First-principles data

NiAl6 (No. 148) / PBEsol / volume of the unit cell (hexagonal axes) 311.1 Å³ / number of formula units Z 3